CsTlNpF6 in P312 by r2SCAN+U => other spins edge below the valence band top 1.56 eV, other spins edge above the conduction band bottom 0.24 eV
AgAuS₂ in C2/m by rVV10 => formation energy -0.14 eV/atom